Calculated properties

formula & symmetry & theory & result \\
\hline
SnGeO$_2$ & Pc, No. 7 & r2SCAN+rVV10 & conventional cell volume 137.7 Å³; number of formula units Z 2; volume per atom 17.22 Å³ \\
cubic perovskite TiCaO$_3$ & - & PBEsol & conventional cell volume (5 atoms) 56.72 Å³; volume per atom 11.34 Å³ \\
Ni & - & EAM (force field) & conventional cell volume (4 atoms) 43.60 Å³ \\
Ta$_2$VC$_3$ & P$\bar{3}$m1, No. 164 & LAK & conventional cell volume 63.94 Å³; number of atoms in the cell 6; volume per atom 10.66 Å³ \\
Na3CuI4 & P-43m & MACE-MPA-0 (machine-learned potential) & conventional cell volume 328.0 Å³; number of atoms in the cell 8; volume per atom 41.00 Å³ \\
CoMo$_2$B$_2$ & Immm, No. 71 & MACE-MPA-0 (machine-learned potential) & conventional cell volume 103.0 Å³; number of atoms in the cell 10; volume per atom 10.30 Å³ \\
HfHgTe2 & P3m1 & PBEsol & conventional cell volume 124.8 Å³; number of formula units Z 1 \\
Al$_2$Au$_5$Mn & Pbam, No. 55 & r²SCAN & conventional cell volume (16 atoms) 265.0 Å³ \\
ScInN2 & P-4m2 & SevenNet-l3i5 (machine-learned potential) & conventional cell volume 60.91 Å³; number of formula units Z 1 \\
Ag$_5$Ti$_3$Sr & Pmma, No. 51 & r²SCAN & conventional cell volume (36 atoms) 727.2 Å³ \\
Bi$_2$PbZn & I$\bar{4}$2d, No. 122 & PBEsol & conventional cell volume 566.6 Å³; number of formula units Z 4 \\
VB$_2$PO$_8$ & P$\bar{4}$, No. 81 & r²SCAN & conventional cell volume (Z = 1) 141.2 Å³ \\
NO$_2$Cl & Cmcm, No. 63 & optB86b-vdW & conventional cell volume (16 atoms) 325.3 Å³; volume per atom 20.33 Å³ \\
ordered ZnSe$_{0.75}$S$_{0.25}$ & P$\bar{4}$3m, No. 215 & PBE & conventional cell volume 183.2 Å³; number of atoms in the cell 8; volume per atom 22.90 Å³ \\
Na$_3$BrI$_2$ & I4/mmm, No. 139 & PET-MAD-S 1.6 (machine-learned potential) & conventional cell volume 372.1 Å³; number of formula units Z 2 \\
Na$_2$RbH$_3$ & Immm, No. 71 & MACE-MPA-0 (machine-learned potential) & conventional cell volume 221.9 Å³; number of atoms in the cell 12; volume per atom 18.49 Å³ \\
Zr5Ti3Tc & R3 & r²SCAN & conventional cell volume (hexagonal axes) 544.0 Å³; number of formula units Z 3 \\
GaZnDy & P6$_3$/mmc, No. 194 & r²SCAN & conventional cell volume 119.2 Å³; number of atoms in the cell 6; volume per atom 19.86 Å³ \\
Ga$_2$AuAgSe$_4$ & I$\bar{4}$, No. 82 & HSE06 & conventional cell volume 397.9 Å³; number of formula units Z 2; volume per atom 24.87 Å³ \\
NiRu$_2$Sc$_3$ & P4/mmm, No. 123 & r²SCAN & conventional cell volume 96.40 Å³; number of formula units Z 1 \\
FeBaSi$_4$O$_{10}$ & P4/ncc, No. 130 & r2SCANh & conventional cell volume 915.2 Å³; number of formula units Z 4 \\
MnTe$_2$ & Pnnm, No. 58 & PET-OMat-S (machine-learned potential) & conventional cell volume 129.7 Å³; number of formula units Z 2 \\
Cr$_4$ScC$_4$ & I4/m, No. 87 & r²SCAN & conventional cell volume 184.7 Å³; number of atoms in the cell 18 \\
SnBr$_2$ & Pnma, No. 62 & vdW-DF-cx & conventional cell volume (Z = 4) 354.4 Å³ \\